r2SCAN gives La2Cu2Pb (P4/mbm) a cell volume V of 247.4 Å³ and a number of atoms in the cell of 10.